Simulation summary

When BaSrSiS4 (P21/m) (at 300 K) is calculated with r2SCAN+rVV10, the lattice thermal conductivity κ<sub>L</sub> of an individual 100 nm crystallite along the a axis is 0.49 W/m·K, the κ<sub>L</sub> ∥ b (within one 100 nm grain) is 0.68 W/m·K and the κ<sub>L</sub> along c in a single 100 nm grain is 0.63 W/m·K.
When ScOCl (Pmmn) (temperature: 300 K) is calculated with r2SCAN+rVV10, the lattice thermal conductivity κ<sub>L</sub> of an individual 100 nm crystallite along the a axis is 10 W/m·K, the κ<sub>L</sub> ∥ b (within one 100 nm grain) is 8.0 W/m·K and the κ<sub>L</sub> along c in a single 100 nm grain is 0.63 W/m·K.
When CaMgNiF6 (P-31c) (at 600 K) is calculated with r2SCAN+U, the lattice thermal conductivity κ<sub>L</sub> of an individual 100 nm crystallite along the a axis is 3.5 W/m·K, the κ<sub>L</sub> ∥ b (within one 100 nm grain) is 3.5 W/m·K and the κ<sub>L</sub> along c in a single 100 nm grain is 2.4 W/m·K.
When CoInTeO6 (P312) (at 600 K) is calculated with r2SCAN+U, the lattice thermal conductivity κ<sub>L</sub> of an individual 100 nm crystallite along the a axis is 6.3 W/m·K, the κ<sub>L</sub> ∥ b (within one 100 nm grain) is 6.3 W/m·K and the κ<sub>L</sub> along c in a single 100 nm grain is 5.4 W/m·K.
We ran r²SCAN on Be<sub>2</sub>Si<sub>2</sub>AsP<sub>3</sub> (C2) (temperature: 300 K) and found that its lattice thermal conductivity κ<sub>L</sub> of an individual 100 nm crystallite along the a axis is 20 W/m·K, its κ<sub>L</sub> ∥ b (within one 100 nm grain) is 21 W/m·K and its κ<sub>L</sub> along c in a single 100 nm grain is 22 W/m·K.
When Th<sub>2</sub>N<sub>2</sub>Te (I4/mmm) (temperature: 600 K) is calculated with r²SCAN, the lattice thermal conductivity κ<sub>L</sub> of an individual 100 nm crystallite along the a axis is 5.7 W/m·K, the κ<sub>L</sub> ∥ b (within one 100 nm grain) is 5.7 W/m·K and the κ<sub>L</sub> along c in a single 100 nm grain is 1.1 W/m·K.
We ran r2SCAN+rVV10 on GdScBr6 (C2) (at 300 K) and found that its lattice thermal conductivity κ<sub>L</sub> of an individual 100 nm crystallite along the a axis is 0.65 W/m·K, its κ<sub>L</sub> ∥ b (within one 100 nm grain) is 0.63 W/m·K and its κ<sub>L</sub> along c in a single 100 nm grain is 0.32 W/m·K.
When CuZnW<sub>2</sub>O<sub>8</sub> (copper zinc tungsten oxide) (P1) (temperature: 600 K) is calculated with r²SCAN, the lattice thermal conductivity κ<sub>L</sub> of an individual 100 nm crystallite along the a axis is 1.9 W/m·K, the κ<sub>L</sub> ∥ b (within one 100 nm grain) is 2.8 W/m·K and the κ<sub>L</sub> along c in a single 100 nm grain is 1.5 W/m·K.
When SmBO<sub>3</sub> (P-1) (temperature: 300 K) is calculated with r²SCAN, the lattice thermal conductivity κ<sub>L</sub> of an individual 100 nm crystallite along the a axis is 2.7 W/m·K, the κ<sub>L</sub> ∥ b (within one 100 nm grain) is 2.5 W/m·K and the κ<sub>L</sub> along c in a single 100 nm grain is 2.6 W/m·K.
We ran r²SCAN on SrSiF (R-3m) (temperature: 300 K) and found that its lattice thermal conductivity κ<sub>L</sub> of an individual 100 nm crystallite along the a axis is 6.2 W/m·K, its κ<sub>L</sub> ∥ b (within one 100 nm grain) is 6.2 W/m·K and its κ<sub>L</sub> along c in a single 100 nm grain is 2.7 W/m·K.
We ran r2SCAN+U on olivine-type LiNiAsO<sub>4</sub> (temperature: 300 K) and found that its lattice thermal conductivity κ<sub>L</sub> of an individual 100 nm crystallite along the a axis is 2.8 W/m·K, its κ<sub>L</sub> ∥ b (within one 100 nm grain) is 4.0 W/m·K and its κ<sub>L</sub> along c in a single 100 nm grain is 3.5 W/m·K.
We ran r²SCAN on UVSe<sub>3</sub> (uranium vanadium selenide) (Pnma) (temperature: 300 K) and found that its lattice thermal conductivity κ<sub>L</sub> of an individual 100 nm crystallite along the a axis is 1.8 W/m·K, its κ<sub>L</sub> ∥ b (within one 100 nm grain) is 1.5 W/m·K and its κ<sub>L</sub> along c in a single 100 nm grain is 1.1 W/m·K.
We ran r²SCAN on stannite-type Cu<sub>2</sub>FeGeSe<sub>4</sub> (temperature: 300 K) and found that its lattice thermal conductivity κ<sub>L</sub> of an individual 100 nm crystallite along the a axis is 3.2 W/m·K, its κ<sub>L</sub> ∥ b (within one 100 nm grain) is 3.2 W/m·K and its κ<sub>L</sub> along c in a single 100 nm grain is 2.6 W/m·K.
We ran r²SCAN on Ca<sub>2</sub>MgP<sub>2</sub> (calcium magnesium phosphide) (Cmc2<sub>1</sub>) (temperature: 300 K) and found that its lattice thermal conductivity κ<sub>L</sub> of an individual 100 nm crystallite along the a axis is 3.5 W/m·K, its κ<sub>L</sub> ∥ b (within one 100 nm grain) is 1.9 W/m·K and its κ<sub>L</sub> along c in a single 100 nm grain is 2.7 W/m·K.
When beta-TiBr<sub>3</sub> (temperature: 300 K) is calculated with r2SCAN+U+rVV10, the lattice thermal conductivity κ<sub>L</sub> of an individual 100 nm crystallite along the a axis is 0.58 W/m·K, the κ<sub>L</sub> ∥ b (within one 100 nm grain) is 0.58 W/m·K and the κ<sub>L</sub> along c in a single 100 nm grain is 7.7 W/m·K.
We ran r²SCAN on Sr<sub>2</sub>TcO<sub>4</sub> (strontium technetium oxide) (I4/mmm) (temperature: 300 K) and found that its lattice thermal conductivity κ<sub>L</sub> of an individual 100 nm crystallite along the a axis is 4.5 W/m·K, its κ<sub>L</sub> ∥ b (within one 100 nm grain) is 4.5 W/m·K and its κ<sub>L</sub> along c in a single 100 nm grain is 3.6 W/m·K.
When SrCaLaSbO<sub>6</sub> (Pc) (temperature: 600 K) is calculated with r²SCAN, the lattice thermal conductivity κ<sub>L</sub> of an individual 100 nm crystallite along the a axis is 1.5 W/m·K, the κ<sub>L</sub> ∥ b (within one 100 nm grain) is 1.4 W/m·K and the κ<sub>L</sub> along c in a single 100 nm grain is 1.6 W/m·K.
We ran r²SCAN on Fe<sub>2</sub>SeS<sub>3</sub> (Pm) (temperature: 300 K) and found that its lattice thermal conductivity κ<sub>L</sub> of an individual 100 nm crystallite along the a axis is 14 W/m·K, its κ<sub>L</sub> ∥ b (within one 100 nm grain) is 24 W/m·K and its κ<sub>L</sub> along c in a single 100 nm grain is 14 W/m·K.
We ran r2SCAN+rVV10 on BiCdSe<sub>2</sub>I (C2/m) (temperature: 300 K) and found that its lattice thermal conductivity κ<sub>L</sub> of an individual 100 nm crystallite along the a axis is 0.48 W/m·K, its κ<sub>L</sub> ∥ b (within one 100 nm grain) is 0.84 W/m·K and its κ<sub>L</sub> along c in a single 100 nm grain is 0.43 W/m·K.
We ran r²SCAN on Al<sub>2</sub>SnO<sub>4</sub>F<sub>2</sub> (Pnma) (temperature: 300 K) and found that its lattice thermal conductivity κ<sub>L</sub> of an individual 100 nm crystallite along the a axis is 5.3 W/m·K, its κ<sub>L</sub> ∥ b (within one 100 nm grain) is 6.0 W/m·K and its κ<sub>L</sub> along c in a single 100 nm grain is 5.2 W/m·K.
We ran r²SCAN on Sm<sub>2</sub>ReO<sub>5</sub> (samarium rhenium oxide) (P4/n) (temperature: 600 K) and found that its lattice thermal conductivity κ<sub>L</sub> of an individual 100 nm crystallite along the a axis is 1.9 W/m·K, its κ<sub>L</sub> ∥ b (within one 100 nm grain) is 1.9 W/m·K and its κ<sub>L</sub> along c in a single 100 nm grain is 1.9 W/m·K.
When FeH2P2O7 (C2/c) (at 600 K) is calculated with r2SCAN+U, the lattice thermal conductivity κ<sub>L</sub> of an individual 100 nm crystallite along the a axis is 1.9 W/m·K.
When MgVSi<sub>2</sub>O<sub>6</sub> (C2/c) (temperature: 600 K) is calculated with r2SCAN+U, the lattice thermal conductivity κ<sub>L</sub> of an individual 100 nm crystallite along the a axis is 3.5 W/m·K, the κ<sub>L</sub> ∥ b (within one 100 nm grain) is 3.0 W/m·K and the κ<sub>L</sub> along c in a single 100 nm grain is 5.4 W/m·K.
We ran r2SCAN+U on AgMnF6 (P-1) (at 300 K) and found that its lattice thermal conductivity κ<sub>L</sub> of an individual 100 nm crystallite along the a axis is 2.8 W/m·K, its κ<sub>L</sub> ∥ b (within one 100 nm grain) is 2.2 W/m·K and its κ<sub>L</sub> along c in a single 100 nm grain is 3.0 W/m·K.